DFT results

Calculations on AuAsSe (Pca2_1) with r2SCAN+rVV10 yield an elastic stiffness constant C11 of 34.6 GPa, an elastic stiffness constant C12 of 23.6 GPa, an elastic stiffness constant C13 of 32.7 GPa, an elastic stiffness constant C22 of 163 GPa, an elastic stiffness constant C23 of 25.8 GPa and an elastic stiffness constant C33 of 131 GPa.
Calculations on C14H8Fe2N6O4S4 (P-1) with r2SCAN+SOC yield a magnetic moment per atom of 0.05 Bohr magnetons per atom.
Calculations on Ba2Ge5N8 (Pmn21) with r2SCAN yield an energy above the hull (EAH) of 0.0 meV/atom, a cohesive energy of 4.62 eV per atom and a ρ of 5.74 g/cc.
With r2SCAN, we obtain for KRhIO6 (P312) a number of 3p electrons per potassium atom in filled states of 6.0, a normalized first moment of the occupied K 3p projected density of states about the VBM of -11.53 eV, a number of 4d electrons per rhodium atom in filled states of 6.9, a normalized first moment of the occupied Rh 4d projected density of states about the VBM of -3.21 eV, a number of 5p electrons per iodine atom in filled states of 1.5 and a normalized first moment of the occupied I 5p projected density of states about the VBM of -7.01 eV.
With r2SCAN+U, we obtain for Li5CrF8 (Cmmm) an energy above the hull (EAH) of 41 meV/atom and a ρ of 2.90 g/cc.
Calculations on the (100) surface of CsTaB2O6 (Pmn21) (ending in O over O and B, from the bulk band edges) with r2SCAN yield a surface electron affinity (EA) of 4.05 eV.
Calculations on ZnMnCl4 (P2/m) with r2SCAN+U+rVV10 yield an average manganese spin moment with its induced spin polarisation included of 5 Bohr magnetons.
Calculations on LaAgAs (P6_3/mmc) with r2SCAN yield a lightness in the CIE L*a*b* color space of 72, an a* (CIELAB colour) of -5, a color parameter b* of 1 and a CIELAB chroma of 5.
With r2SCAN with HSE06 band edges, we obtain for Si on Al's site in In3AlN4 (Cm) (remark: further charges may be stable) an ε(+/0) − Ev of 1.40 eV and an Ec − ε(+/0) of 0.01 eV.
Calculations on Zr2Au (C2/m) with r2SCAN yield an enthalpy of formation of -0.45 eV per atom.
With r2SCAN+rVV10, we obtain for NH4CdCl3-type rubidium lead iodide a root-mean-square displacement of rubidium atoms along a at 298 K of 0.218 Å, a root-mean-square displacement of rubidium atoms along b at 298 K of 0.176 Å, a Rb c-axis RMS displacement at 298 K of 0.188 Å, a root-mean-square displacement of lead atoms along a at 298 K of 0.162 Å, a root-mean-square displacement of lead atoms along b at 298 K of 0.139 Å and a Pb c-axis RMS displacement at 298 K of 0.155 Å.
With PET-OMat-S (machine-learned potential), we obtain for HgMnTe2 (P3m1) (remark: not the ground state) a bulk modulus of 35 GPa.
With r2SCAN, we obtain for the Bi 4f core level of rhombohedral BaBiO3 (R-3) (reference: bismuth, in space group 166) a core-level shift (CLS) of 0.33 eV, an initial-state shift of -0.44 eV and a final-state screening contribution to the chemical shift of 0.77 eV.
With r2SCAN, we obtain for K4Na2TeO6 (P2_1/c) a high-frequency edge of the phonon DOS of 629 cm^-1, a frequency of the uppermost LO branch as q → 0 of 629 cm^-1, an average phonon frequency ⟨ω⟩ of 274 cm^-1, a Debye temperature from the mean phonon frequency of 525 K, a maximum phonon gap width Δω_max of 12 cm^-1 and an energy of zero-point lattice vibrations of 50.9 meV/atom.
Calculations on YCu2ScO2Se2 (P4mm) with r2SCAN yield an energy above the hull (EAH) of 52 meV/atom, a cohesive energy of 5.42 eV per atom and a ρ of 6.01 g/cc.
With HSE06+BSE, we obtain for BaGa2B2O7 (R32) a binding energy of the first direct exciton of 1.382 eV, a photon energy of the first optically allowed exciton resonance of 4.386 eV and a refractive index at λ = 589 nm from the Bethe–Salpeter equation of 1.694.
Calculations on CdZn7S6Se2 (P3m1) with PBEsol yield a hole conductivity effective mass (directional harmonic mean) of 0.377 mₑ, a Hill-averaged shear modulus GH of 29.68 GPa, a polycrystalline Young's modulus (Hill) of 78.24 GPa, a C11 of 112.6 GPa and a C12 of 54.59 GPa.
Calculations on the hydrogen interstitial (H_{i}) in InSiP3 (Pnma) (at the allowed chemical potentials that minimize its formation energy) with r2SCAN with HSE06 band edges yield an E_form (EF at midgap) of 1.48 eV.
With r2SCAN+rVV10, we obtain for Si2As2O7 (P-1) a bulk modulus of 19 GPa.
Calculations on Y3CoAu (C2/m) with r2SCAN yield a number of 4d electrons per yttrium atom in filled states of 2.1, a barycentre of the filled part of the Y 4d band referenced to the Fermi energy of -1.68 eV, a number of 3d electrons per cobalt atom in filled states of 7.9, a barycentre of the filled part of the Co 3d band referenced to the Fermi energy of -1.80 eV, a number of 5d electrons per gold atom in filled states of 9.6 and a barycentre of the filled part of the Au 5d band referenced to the Fermi energy of -5.06 eV.
With RPA@r2SCAN, we obtain for Ti2AgB2 (Cmmm) an enthalpy of formation of -0.56 eV per atom.
With r2SCAN, we obtain for the (0001) surface of Mg2B (R3m) (ending in Mg over Mg, Mg and 2 B) a work function of 3.92 eV.
Calculations on Ba2Zn2Bi3 (Cmcm) with r2SCAN+rVV10 (remark: metallic, and in good metals electrons carry most of the heat) yield a ratio of bulk to shear moduli (K/G) of 2.25, a longitudinal elastic wave velocity (vl) of 2.74 km s⁻¹, a transverse speed of sound of 1.45 km s⁻¹, a mean acoustic wave velocity of 1.62 km s⁻¹, a Debye temperature θD of 153 K and a minimum phonon thermal conductivity of 0.32 W/mK.
Calculations on Zr3MnRh2 (Cmmm) with r2SCAN yield an average manganese spin moment with its induced spin polarisation included of 2.38 Bohr magnetons.